{"compound": "Ga2CaSb2O7", "space_group": "R32", "method": "r²SCAN", "Ca phonon band center [1/cm]": 190, "Ga phonon band center [1/cm]": 252, "Sb phonon band center [1/cm]": 165, "O phonon band center [1/cm]": 429}
{"compound": "RbH(100)/K2HgO2(001) stack", "method": "r²SCAN+rVV10", "work of interfacial separation [J m⁻²]": 0.206, "shortest interatomic distance across the interface [Å]": 2.74, "interface dipole [eV]": 0.612}
{"compound": "V4FeCoO12", "space_group": "P1", "method": "r²SCAN+U", "magnetization [T]": 0.34}
{"compound": "TiPdGe", "space_group": "P-62m", "method": "r²SCAN", "B_0 [GPa]": 163}
{"compound": "Cu4Y3Ge4", "space_group": "Immm", "method": "r²SCAN", "room-temperature resistivity [μΩ·cm]": 21}
{"compound": "SnCo2Y6", "space_group": "Immm", "method": "r²SCAN", "average Bader volume of Y [Å³]": 21.8, "average Bader volume of Co [Å³]": 27.3, "average Bader volume of Sn [Å³]": 46.3}
{"compound": "TiOBr", "space_group": "Pmmn", "method": "SCAN", "calculated direct gap E_g^dir [eV]": 0.64, "experimental value": "band gap 1.65 eV"}
{"compound": "melilite-type Be2Eu2SiO7", "method": "r²SCAN", "magnetization [T]": 1.06}
{"compound": "C14H22I2N2O4PtS2", "space_group": "P-1", "method": "r²SCAN+rVV10", "mean Bader charge on nitrogen atoms [e]": -1.28, "mean Bader charge on hydrogen atoms [e]": 0.14, "mean Bader charge on platinum atoms [e]": 0.38, "mean Bader charge on carbon atoms [e]": 0.17, "mean Bader charge on oxygen atoms [e]": -1.29, "mean Bader charge on sulfur atoms [e]": 1.24}
{"compound": "SrAg2NiF6", "space_group": "P21/c", "system": "(10-1) surface, ending in F over F, F and Ag, from the bulk band edges", "method": "r²SCAN+U", "E_vac − E_CBM [eV]": 3.6}
{"compound": "antiperovskite K3OI", "system": "I self-interstitial", "method": "r²SCAN+rVV10 with HSE06 band edges", "zero-phonon line for electron capture in charge state 0 [eV]": 1.53, "E_rel (e⁻ capture at q = 0) [eV]": 0.54, "average phonon energy for electron capture in charge state 0 [meV]": 26, "lower bound on the Huang–Rhys factor S for electron capture in charge state 0": 20.6, "classical barrier height E_b for radiationless electron capture at defect charge 0 [eV]": 0.45, "peak emission energy E_em for electron capture at charge 0 (if radiative) [eV]": 0.98}
{"compound": "IrSbAs", "space_group": "P21/c", "method": "HSE06 + SOC", "intrinsic carrier conc. (T = 600 K) [cm^-3]": 8e+14, "intrinsic carrier conc. (T = 900 K) [cm^-3]": 1.1e+17}
{"compound": "Al2NaS3I", "space_group": "Cm", "method": "PET-OMat-S (machine-learned potential)", "lowest ω_opt(Γ) (< 0 if imaginary) [1/cm]": 37.45}
{"compound": "Zn2(O2)F4", "space_group": "Cm", "method": "r²SCAN+rVV10", "calculated direct gap E_g^dir [eV]": 2.88}
{"compound": "GaAg6Ca12", "space_group": "Im-3", "method": "r²SCAN", "number of electrons outside the atoms per formula unit": 0.53}
{"compound": "ZnMn2Se4", "space_group": "Fd-3m", "method": "r²SCAN", "imaginary part of the interband dielectric function at 0.5 eV": 35, "imaginary part of the interband dielectric function at 0.75 eV": 23, "imaginary part of the interband dielectric function at 1 eV": 13, "imaginary part of the interband dielectric function at 1.25 eV": 11, "imaginary part of the interband dielectric function at 1.5 eV": 4.8, "imaginary part of the interband dielectric function at 2 eV": 5.0}
{"compound": "RuGaO4", "space_group": "P2_1/c", "method": "r²SCAN", "elastic stiffness C11 [GPa]": 337, "elastic stiffness C12 [GPa]": 183, "elastic stiffness C13 [GPa]": 154, "elastic stiffness C22 [GPa]": 259, "elastic stiffness C23 [GPa]": 186, "elastic stiffness C33 [GPa]": 415}
{"compound": "Ga2FeCl8", "space_group": "C2/c", "method": "HSE06", "calculated direct gap E_g^dir [eV]": 3.90}
{"compound": "KH3F4", "space_group": "R-3c", "system": "p-type conduction", "method": "r²SCAN + SOC", "remark": "The holes are so heavy that they may hop rather than move in bands, which the calculation assumes", "Seebeck coefficient at 300 K and a carrier concentration of 1e+18 cm⁻³ [μV/K]": 885, "Seebeck coefficient at 300 K and a carrier concentration of 1e+19 cm⁻³ [μV/K]": 686, "Seebeck coefficient at 300 K and a carrier concentration of 1e+20 cm⁻³ [μV/K]": 488, "Seebeck coefficient at 300 K and a carrier concentration of 1e+21 cm⁻³ [μV/K]": 292}
{"compound": "C14H18O6", "space_group": "P-1", "method": "r²SCAN+rVV10 shifted to the HSE06 gap", "refractive index at 589 nm for light polarized at 50° to a": 1.54, "n(589 nm) at 12° from the b axis": 1.75, "refractive index at 589 nm for light polarized at 43° to a": 1.83}
{"compound": "SnSiS2Se2", "space_group": "C2", "method": "PET-OMAD-S (machine-learned potential)", "Hill-averaged shear modulus G_H [GPa]": 10.76, "aggregate Young's modulus Y (VRH) [GPa]": 26.66, "isotropic Poisson ratio (VRH)": 0.239, "v_L (polycrystal) [km s⁻¹]": 2.848, "transverse acoustic velocity v_T in polycrystalline form [km s⁻¹]": 1.668, "Θ_D (elastic) [K]": 185.0}
{"compound": "BaPF7", "space_group": "P-1", "system": "Ho on the Ba site", "method": "r²SCAN with HSE06 band edges", "remark": "4f levels left out", "ε(+/−) − E_v [eV]": 5.50, "E_c − ε(+/−) [eV]": 3.18}
{"compound": "matteuccite (NaHSO4·H2O)", "method": "r²SCAN", "elastic stiffness C44 [GPa]": 15.3, "elastic stiffness C55 [GPa]": 15.1, "elastic stiffness C66 [GPa]": 13.1, "elastic stiffness C15 [GPa]": 8.0, "elastic stiffness C25 [GPa]": -5.0, "elastic stiffness C35 [GPa]": -6.4}
{"compound": "NbS3", "space_group": "Cmcm", "method": "r²SCAN+rVV10", "overall nucleus-to-nucleus thickness of the 2D sheet [Å]": 5.87, "repeat distance per layer in the bulk [Å]": 8.95, "nearest atom-pair distance across the interlayer gap [Å]": 3.54}